r2SCAN meta-GGA run on hexagonal LuPtAs [P63/mmc, #194] finished: theoretical band gap with spin-orbit coupling = 0.00 eV
r2SCAN meta-GGA run on rhombohedral Hf2ZrN2 [R-3m, #166] finished: theoretical band gap with spin-orbit coupling = 0.00 eV
HSE06 hybrid DFT run on InAs1−xSbx (x = 0.889) [F-43m, #216], disordered solid solution finished: theoretical band gap with spin-orbit coupling = 0.09 eV, theoretical gap bowing = 0.66 eV
r2SCAN meta-GGA run on rhombohedral K4ZnU3N8 [R-3m, #166] finished: theoretical band gap with spin-orbit coupling = 0.99 eV
HSE06 hybrid DFT run on monoclinic Pt8(SO4)7(SeO4) [C2, #5] finished: theoretical band gap with spin-orbit coupling = 3.58 eV, density = 5.39 g/cm³, energy above competing phases = 35 meV/atom
r2SCAN+rVV10 run on orthorhombic ordered Sr2.5Ca2.5Bi3 [Amm2, #38] finished: theoretical band gap with spin-orbit coupling = 0.00 eV
r2SCAN meta-GGA run on orthorhombic ThTcAl [Pnma, #62] finished: theoretical band gap with spin-orbit coupling = 0.00 eV
r2SCAN meta-GGA run on monoclinic Ca2Pt2In3Ga [Cm, #8] finished: theoretical band gap with spin-orbit coupling = 0.00 eV
r2SCAN meta-GGA run on tetragonal Sr2Au7In [P-4m2, #115] finished: theoretical band gap with spin-orbit coupling = 0.00 eV
r2SCAN+rVV10 run on Tl3Mg2SbTe6 [C2/m] finished: theoretical band gap with spin-orbit coupling = 0.00 eV
r2SCAN meta-GGA run on tetragonal Hf4TiN4 [I4/m, #87] finished: theoretical band gap with spin-orbit coupling = 0.00 eV
r2SCAN+U run on tetragonal NaPu4Cl10 [I4/m, #87] finished: theoretical band gap with spin-orbit coupling = 0.00 eV
r2SCAN meta-GGA run on orthorhombic Sr3Au3Zn8 [Immm, #71] finished: theoretical band gap with spin-orbit coupling = 0.00 eV
HSE06 hybrid DFT run on SrHfxZr1−xO3 (x = 0.375) [I4/mcm, #140], disordered solid solution (remark: The cell didn't keep the structure that is given, since the atoms of one kind of site moved 0.36 Å together, so its values are those of a distorted form) finished: theoretical band gap with spin-orbit coupling = 5.33 eV, theoretical least direct gap = 5.63 eV
r2SCAN meta-GGA run on tetragonal CuAuGa [I4mm, #107] finished: theoretical band gap with spin-orbit coupling = 0.00 eV
r2SCAN meta-GGA run on orthorhombic Pa2BeB10 [Pbam, #55] finished: theoretical band gap with spin-orbit coupling = 0.00 eV